crystal & symmetry & theory & remark & result \\
\hline
Ca4Ga2As2S3 & R3m & DFT-r2SCAN & - & magnetic moment per formula unit 0.00 μB \\
MgFe4Rh5 & P4/mmm & HSE03 & - & total magnetic moment per formula unit 18.65 μB \\
HfRh2Au & P4/mmm & DFT-r2SCAN & the magnetic order is undecided & magnetic moment per formula unit 0.42 μB \\
Zn$_2$Sn$_2$Sb$_3$As & #5 & r2SCAN+rVV10 & - & net magnetic moment 0.00 μB/formula unit \\